DFT results

Compound	Symmetry	Theory	Result
Mn3Te	P-1	DFT (r2SCAN)	cell volume 151.5 Å³; number of formula units Z 2
CuC₄NH₃I	P-1	rev-vdW-DF2	cell volume V 254.7 Å³; number of formula units Z 2; volume per atom 12.74 Å³
CsSrH₂F	P4/mmm	optB88-vdW	unit cell volume (Z = 1) 111.7 Å³; volume per atom 22.35 Å³
KNa₂Li(SO₄)₂	P-3	DFT (r2SCAN)	unit cell volume 167.9 Å³; number of formula units Z 1
NbCo₂Al	P4/mmm	MACE-MPA-0 (machine-learned potential)	cell volume (Z = 1) 52.14 Å³
ordered Hf₀.₂₅Ti₀.₇₅GaSb	I4mm	PET-MAD-S 1.6 (machine-learned potential)	cell volume V 475.3 Å³; number of atoms in the cell 24
BaSrHf2O6	P4/mmm	DFT-PBE	volume of the unit cell (10 atoms) 145.6 Å³
Pb₂Sn₂TeSSe₂	P4/mmm	r2SCAN+rVV10	unit cell volume 687.0 Å³; number of formula units Z 3; volume per atom 28.62 Å³
BaCaCuGaO3S	P4/nmm	HSE06+D3	cell volume V 224.6 Å³; number of formula units Z 2; volume per atom 14.04 Å³
CuAgBi	P6₃mc	hybrid DFT (HSE06)	volume of the unit cell 128.1 Å³; number of formula units Z 2
Pb₂Hg₂S₃Te	Amm2	DFT (r2SCAN)	cell volume V 497.3 Å³; number of formula units Z 2
YRhTe	F-43m	DFT (r2SCAN)	unit cell volume (12 atoms) 275.1 Å³; volume per atom 22.92 Å³